formula & space group & method & result \\
\hline
HfTi3Sn2 & P-3m1 & PBEsol & volume of the unit cell 223.5 Å³; number of formula units Z 2 \\
LaPb2NbO6 & Pmm2 & r2SCAN & volume of the unit cell 174.6 Å³; number of formula units Z 1 \\
LiInSnSe4 & I-4 & r2SCAN+rVV10 & volume of the unit cell (14 atoms) 390.2 Å³ \\
RbCdAs & Cmcm & HSEsol & volume of the unit cell 377.9 Å³; number of atoms in the cell 12 \\